First-principles data

Crystal; Method; Remark; Result
Bi2Te3(0001) on top of GaSb(111)A; r²SCAN+rVV10 with HSE06 band edges; -; "valence band offset E_v(Bi2Te3) − E_v(GaSb) -1.22 eV; conduction band offset E_c(Bi2Te3) − E_c(GaSb) -1.57 eV"
ZnSnP2(100) on top of AlP(100), lattice match 2; r²SCAN+rVV10; not checked against measurements; "valence band offset E_v(ZnSnP2) − E_v(AlP) 0.70 eV; conduction band offset E_c(ZnSnP2) − E_c(AlP) 0.11 eV"
CuInO2(11-20) on top of AlInAs2(112) [zincblende (110)]; r²SCAN+rVV10 with HSE06 band edges; -; "valence band offset E_v(CuInO2) − E_v(AlInAs2) -0.94 eV; conduction band offset E_c(CuInO2) − E_c(AlInAs2) -0.65 eV"
CuGaTe2(110) on top of Cs2ZrCl6(110); r²SCAN+rVV10 with HSE06 band edges; -; "valence band offset E_v(CuGaTe2) − E_v(Cs2ZrCl6) 3.24 eV; conduction band offset E_c(CuGaTe2) − E_c(Cs2ZrCl6) -0.49 eV"
Fd-3m Si(110) on R-3m KLaO2(0001), fit 4; r²SCAN+rVV10 with HSE06 band edges; -; "valence band offset E_v(Si) − E_v(KLaO2) 0.336 eV; conduction band offset E_c(Si) − E_c(KLaO2) -3.68 eV"
YOF(0001) on top of Au2O3(100); r²SCAN+rVV10 with HSE06 band edges; -; "valence band offset E_v(YOF) − E_v(Au2O3) 0.10 eV; conduction band offset E_c(YOF) − E_c(Au2O3) 4.26 eV"
P-43m Cu3NbSe4(110) on P-4m2 Ga2AsP(100) [zincblende (110)]; r²SCAN+rVV10 with HSE06 band edges; -; "valence band offset E_v(Cu3NbSe4) − E_v(Ga2AsP) -0.27 eV; conduction band offset E_c(Cu3NbSe4) − E_c(Ga2AsP) 0.12 eV"
monoclinic Ga2O3(100) on top of ZnF2(101); r²SCAN+rVV10 with HSE06 band edges; -; "valence band offset E_v(Ga2O3) − E_v(ZnF2) 1.55 eV; conduction band offset E_c(Ga2O3) − E_c(ZnF2) -0.431 eV"
KI(100) on top of Tm2O2S(0001); r²SCAN+rVV10 with HSE06 band edges; 4f levels left out; "valence band offset E_v(KI) − E_v(Tm2O2S) -0.251 eV; conduction band offset E_c(KI) − E_c(Tm2O2S) 0.328 eV"
R3m ZrCl2(0001) on P-3m1 Ho2O2Se(0001); r²SCAN+rVV10 with HSE06 band edges; 4f levels left out; "valence band offset E_v(ZrCl2) − E_v(Ho2O2Se) 0.425 eV; conduction band offset E_c(ZrCl2) − E_c(Ho2O2Se) -1.17 eV"
P-3m1 CaI2(0001) on P3121 Se(10-10); r²SCAN+rVV10 with HSE06 band edges; -; "valence band offset E_v(CaI2) − E_v(Se) -1.40 eV; conduction band offset E_c(CaI2) − E_c(Se) 1.30 eV"
MgWO4(110) on top of BaZnF4(010), lattice match 2; r²SCAN+rVV10 with HSE06 band edges; -; "valence band offset E_v(MgWO4) − E_v(BaZnF4) 1.49 eV; conduction band offset E_c(MgWO4) − E_c(BaZnF4) -0.859 eV"